Computed values

## YBi3V4O16 (space group C222)
r2SCAN + SOC results
energy separation of the spin-split valence bands: 4 meV
conduction-band spin splitting Δ$_{c}$: 40 meV

## K$_{6}$HgSe$_{4}$ (space group P6$_{3}$mc)
r2SCAN+rVV10 shifted to the HSE06 gap results
static refractive index n(0): 2.04
electronic contribution to the dielectric constant: 4.15
real part of the complex refractive index at 589 nm: 2.23
long-wavelength birefringence: 0.012
Δn(589 nm): 0.013
E$_{onset}$ (direct absorption, α = 1/μm): 2.33 eV